Calculated properties

r2SCAN+rVV10 with HSE06 band edges run on Ru(0001)/corundum-type Ga2O3(0001) finished: electron barrier = 1.53 eV
DFT-r2SCAN run on BaMgAgZn2 [Imm2, no. 44] finished: bulk modulus = 41 GPa
r2SCAN + SOC run on Cu2HgSiSeS3 [Cm, no. 8] (remark: The undoped crystal's own electrons and holes change the coefficient by 10 μV/K or more up to 10¹⁸ per cm³ at 600 K and up to 10¹⁹ at 900 K, and the second set's often at heavier doping and lower temperature too. Those values, of which some even have their sign reversed, hang on the gap, and on giving electrons and holes the same relaxation time. r2SCAN usually makes a gap too narrow. HSE06 gives these bands a gap of 1.39 eV) finished: undoped conductivity over relaxation time (third, 300 K) = 1.7e-05 ×10¹⁸ per Ω m s, undoped conductivity over relaxation time (third, 600 K) = 0.017 ×10¹⁸ per Ω m s, undoped conductivity over relaxation time (third, 900 K) = 0.20 ×10¹⁸ per Ω m s
DFT-r2SCAN run on CaAg4Sb2 [R-3m, no. 166] finished: colour CIELAB (L*) = 78, colour CIELAB (a*) = -1, colour CIELAB (b*) = 6, colour CIELAB (C*) = 6
PBEsol+DMFT run on Ca2FeRu3Si2P2 [Ima2, no. 46] finished: largest lasting moment of a d shell in the paramagnet = 0.354 μB, largest instantaneous moment of a d shell = 1.705 μB, mass enhancement of the quasiparticles = 1.217
DFT-HSE06 run on As2TeSe2 [R-3m] finished: calculated least direct gap = 0.59 eV, calculated band gap with spin-orbit coupling = 0.53 eV, calculated least direct gap with spin-orbit coupling = 0.53 eV; vs experiment: As2TeSe2 (amorphous): optical gap = 1.0 eV (298 K, glass; edge at 15% transmission, 0.178 cm thick (absorption about 8 cm-1), optical transmission)
r2SCAN+U run on Ni2Co3O8 [P-1, no. 2] finished: bulk over shear modulus = 1.86, longitudinal sound speed = 7.12 km/s, transverse sound speed = 3.98 km/s, mean sound speed = 4.43 km/s, Debye temperature = 625 K, minimum lattice thermal conductivity = 1.9 W/(m K)
DFT-HSE06 run on BaAgSF [P4/nmm, no. 129], fluorine self-interstitial (remark: further charges may be stable) finished: transition level above valence band (0/-1) = 0.56 eV, transition level below conduction band (0/-1) = 1.96 eV
DFT-r2SCAN run on Sm3Co3Ga [Cmcm, no. 63] finished: nearest neighbours (Co–Co) = 2.30 Å, nearest neighbours (Co–Ga) = 2.49 Å, nearest neighbours (Sm–Co) = 2.86 Å
r2SCAN+rVV10 run on NpOBr [R-3m, no. 166] finished: energy above hull = 68 meV/atom, cohesive energy = 5.94 eV/atom, density = 8.08 g/cm³, formation energy with spin-orbit coupling = -2.793 eV/atom
r2SCAN+rVV10 run on Ba4Pt [Cmce, no. 64] finished: volume = 52.5 Å³/atom
PET-OMat-S (machine-learned potential) run on MnCo3Al2Ga2 [P4mm, no. 99], 2 + 2 superlattice finished: formation energy = -0.38 eV/atom
DFT-r2SCAN run on (111) V3Sn surface [Pm-3n, no. 223], outermost layer half a layer of Sn, subsurface 3 V finished: moment within spheres of topmost atoms (V) = 2.10 μB
DFT-r2SCAN run on (010) LiGaO2 surface [Pna2_1, no. 33], atoms: as cut, against: ZnO finished: surface semilocal ionisation energy = 6.60 eV, surface semilocal electron affinity = 2.63 eV
DFT-r2SCAN run on ZrRhIr [P6_3/mmc, no. 194] finished: plasma frequency = 4.34 eV, rms Fermi velocity = 4.32 ×10⁵ m/s, resistivity times mean free path = 12.9 ×10⁻¹⁶ Ω m², lowest plasma frequency = 3.73 eV, highest plasma frequency = 5.36 eV, resistivity times mean free path along best axis = 8.77 ×10⁻¹⁶ Ω m²
DFT-r2SCAN run on ScMgHfAg [P4mm, no. 99] finished: absorption of a small sphere in water (400 to 700 nm) = 17 μm²/μm³, absorption of a small sphere in water (700 to 1350 nm) = 4.2 μm²/μm³